Calculated properties

DFT (r2SCAN) predicts that Ba2Ca2Cu3HgO8 (P4/mmm) has an elastic constant (C11) of 217 GPa, an elastic constant (C12) of 99.2 GPa, an elastic constant (C13) of 37.7 GPa, an elastic constant (C33) of 136 GPa, an elastic constant (C44) of 15.6 GPa and an elastic constant (C66) of 83.4 GPa.

DFT (r2SCAN) gives Mn2TiS4 (Cm, no. 8) an elastic constant (C11) of 95.7 GPa, an elastic constant (C12) of 31.1 GPa, an elastic constant (C13) of 38.3 GPa, an elastic constant (C22) of 133 GPa, an elastic constant (C23) of 32.4 GPa and an elastic constant (C33) of 104 GPa.

DFT (r2SCAN) predicts that NbCoRu (P63/mmc) has an elastic constant (C11) of 426 GPa, an elastic constant (C12) of 181 GPa, an elastic constant (C13) of 145 GPa, an elastic constant (C33) of 448 GPa and an elastic constant (C44) of 81.4 GPa.

r2SCAN+U and HSE06 gives Co2ScSnO6 (R3, no. 146) an elastic constant (C11) of 323 GPa, an elastic constant (C12) of 153 GPa, an elastic constant (C13) of 122 GPa, an elastic constant (C33) of 256 GPa, an elastic constant (C44) of 78.7 GPa and an elastic constant (C14) of 3.2 GPa.

DFT (r2SCAN) predicts that Be2SnSiAs4 (I-4, no. 82) has an elastic constant (C16) of 0.5 GPa.

DFT (r2SCAN) predicts that SrIrAl4 (Pmma, no. 51) has an elastic constant (C11) of 131 GPa, an elastic constant (C12) of 68.3 GPa, an elastic constant (C13) of 31.4 GPa, an elastic constant (C22) of 154 GPa, an elastic constant (C23) of 41.1 GPa and an elastic constant (C33) of 94.8 GPa.

r2SCAN+U gives SrVSi2O6 (C2/c, no. 15) an elastic constant (C46) of -10.9 GPa.

DFT (r2SCAN) predicts that Sc3GaS6 (Cmc21, no. 36) has an elastic constant (C11) of 169 GPa, an elastic constant (C12) of 37.2 GPa, an elastic constant (C13) of 44.8 GPa, an elastic constant (C22) of 128 GPa, an elastic constant (C23) of 34.6 GPa and an elastic constant (C33) of 165 GPa.